Compound, Space group, Functional, Result
hafnium carbide Hf6C, "P-31m, #162", HSE06, conventional cell volume (7 atoms) 142.7 Å³
barium mercury telluride Ba3Hg4Te, "R-3m, #166", r2SCAN, "conventional cell volume (hexagonal axes, 24 atoms) 856.8 Å³"
lead cadmium telluride PbCdTe2, "R-3m, #166", PBEsol, "conventional cell volume (hexagonal axes, Z = 3) 360.4 Å³"
hafnium cobalt silicide HfCo2Si2, "I4/mmm, #139", LDA, conventional cell volume 126.4 Å³; number of atoms in the cell 10
Y2ScAlO6, R-3, r2SCAN, conventional cell volume (hexagonal axes) 340.4 Å³; number of formula units Z 3
MgZn7In8Al8O32, "Fmm2, #42", r2SCANh, conventional cell volume 2558 Å³; number of formula units Z 4
ZrPdCuIn, F-43m, PBEsol, conventional cell volume (16 atoms) 268.3 Å³
Ca6AlFeO2, Fm-3m, PBEsol, conventional cell volume 863.3 Å³; number of atoms in the cell 40
Tl5Sb4Bi, "I-4m2, #119", LDA, conventional cell volume 737.4 Å³; number of formula units Z 2; volume per atom 36.87 Å³
IrB2, R-3m, r2SCAN+rVV10, conventional cell volume (hexagonal axes) 83.61 Å³; number of formula units Z 3
Zn7O6S, "C2, #5", r2SCAN, conventional cell volume (Z = 2) 354.8 Å³
yttrium bismuth selenide YBiSe, "P4/nmm, #129", PBEsol, conventional cell volume 156.4 Å³; number of atoms in the cell 6
KCrO2, Cmcm, r2SCAN, conventional cell volume 190.9 Å³; number of formula units Z 4
mercury indium gallium selenide Hg2In3GaSe8, "C2, #5", r2SCAN, conventional cell volume 806.0 Å³; number of formula units Z 2
SnGeO3, "R3, #146", r2SCAN+rVV10, conventional cell volume (hexagonal axes) 448.2 Å³; number of atoms in the cell 30
nickel hydride NiH, "Fm-3m, #225", revPBE, conventional cell volume 52.94 Å³; number of atoms in the cell 8; volume per atom 6.617 Å³